Pb<sub>27</sub>Ti<sub>2</sub>RuO<sub>33</sub> (space group P1, no. 1) was studied in r²SCAN+rVV10, where its unit cell volume equals 1149 Å³ and its number of formula units Z equals 1.

Ir<sub>2</sub>ZrAl (space group P4/mmm, no. 123) was studied in r2SCAN meta-GGA, where its volume of the conventional unit cell equals 62.04 Å³ and its number of formula units Z equals 1.

Within r2SCAN meta-GGA, Ir<sub>2</sub>CoGe (space group I4/mmm, no. 139) is found to have a volume of the unit cell of 107.3 Å³ and a number of formula units Z of 2.

C8H6N2O2Se4 (space group P-1) was studied in rVV10, where its cell volume V (22 atoms) equals 286.1 Å³.